Calculations on Ga2VO4 [Imma] with r2SCAN+U+rVV10 yield a unit cell volume of 290.1 Å³ and a number of atoms in the cell of 28.

Calculations on B2AsN [R3m] with PET-MAD-S 1.6 (machine-learned potential) yield a conventional cell volume (hexagonal axes, 24 atoms) of 232.7 Å³ and a volume per atom of 9.697 Å³.

With r2SCAN+rVV10, we obtain for MgSc2HfTe6 [C2/m] a unit cell volume (40 atoms) of 1184 Å³.

Calculations on In3Pb [Cmmm] with WC yield a unit cell volume (Z = 2) of 218.3 Å³ and a volume per atom of 27.29 Å³.

Calculations on LuHBrI [P3m1] with rev-vdW-DF2 yield a unit cell volume (Z = 4) of 368.7 Å³.

With HSE06, we obtain for CdSnAsSb [R3m] a unit cell volume (hexagonal axes) of 380.2 Å³ and a number of formula units Z of 3.

Calculations on CSi3 [P3m1] with PBEsol yield a volume of the conventional unit cell (Z = 1) of 58.18 Å³ and a volume per atom of 14.55 Å³.

Calculations on LiMgSi3As5 [Pna21] with r2SCAN yield a cell volume V of 894.4 Å³ and a number of atoms in the cell of 40.

Calculations on ZrIr2 [Cmmm] with PBEsol yield a unit cell volume of 190.8 Å³ and a number of atoms in the cell of 12.

Calculations on Ca3LaCu [Cmcm] with r2SCAN yield a conventional cell volume (20 atoms) of 697.4 Å³.

Calculations on 10H-SiC [P3m1] with r2SCAN yield a unit cell volume of 206.6 Å³, a number of atoms in the cell of 20 and a volume per atom of 10.33 Å³.

With r2SCAN, we obtain for BiSc2O2 [I4/mmm] a unit-cell volume of 171.2 Å³ and a number of formula units Z of 2.

Calculations on Sn3Si4Ge7 [Cm] with PBE yield a volume of the conventional unit cell of 709.4 Å³ and a number of formula units Z of 2.

With r2SCAN, we obtain for HfZrCo2Zn [Imm2] a unit cell volume of 153.7 Å³ and a number of atoms in the cell of 10.

Calculations on La2SnS5 [Pbam] with r2SCAN+rVV10 yield a cell volume (16 atoms) of 359.7 Å³.

Calculations on bcc Al with EAM (force field) yield a cell volume V (2 atoms) of 36.26 Å³.

With r2SCAN, we obtain for Mn2FeGaAl2 [C2/m] a unit cell volume of 163.4 Å³, a number of atoms in the cell of 12 and a volume per atom of 13.62 Å³.

Calculations on CuAgCdSiS2Te2 [C2] with PET-OMAD-S+D3(BJ) (machine-learned potential) yield a cell volume of 372.7 Å³ and a number of atoms in the cell of 16.

Calculations on Ge4S7O [P1] with r2SCAN yield a unit-cell volume of 278.1 Å³ and a number of formula units Z of 1.

With PBEsol, we obtain for InGaAlP3 [P3m1] a conventional cell volume of 131.5 Å³ and a number of atoms in the cell of 6.

With r2SCAN, we obtain for TaGe [P63/mmc] a volume of the unit cell of 87.04 Å³ and a number of formula units Z of 2.

With SevenNet-l3i5 (machine-learned potential), we obtain for WCoSi [Amm2] a cell volume (24 atoms) of 297.8 Å³.

Calculations on Cd2HgTe3 [I-4m2] with Stillinger-Weber (force field) yield a unit cell volume of 406.6 Å³ and a number of atoms in the cell of 12.

With PBEsol, we obtain for Sr2HfTiO6 [P4/mmm] a conventional cell volume of 127.2 Å³ and a number of formula units Z of 1.

Calculations on Ni4BP [P4/mmm] with mBEEF yield a unit cell volume (Z = 1) of 62.37 Å³.

Calculations on CrTiNbO6 [Pc] with r2SCAN+U+rVV10 yield a conventional cell volume of 192.1 Å³ and a number of atoms in the cell of 18.

Calculations on TiSi [Cmmm] with r2SCAN+rVV10 yield a unit-cell volume (4 atoms) of 57.42 Å³.

With r2SCAN, we obtain for NiTa4S8 [P63/mmc] a unit-cell volume (26 atoms) of 462.0 Å³.

Calculations on CaPb3Ge2O8 [C2] with r2SCAN+SOC yield a volume of the unit cell (28 atoms) of 428.1 Å³.

With PET-OMAD-S (machine-learned potential), we obtain for ordered Rb0.75K0.25F [Pm-3m] a volume of the unit cell (8 atoms) of 171.1 Å³.

Calculations on MgCd2HgTe4 [Pm] with PBE0 yield a unit cell volume of 278.9 Å³ and a number of atoms in the cell of 8.

Calculations on wurtzite GaP [P63mc] with PET-MAD-S 1.6 (machine-learned potential) yield a unit cell volume (4 atoms) of 80.95 Å³.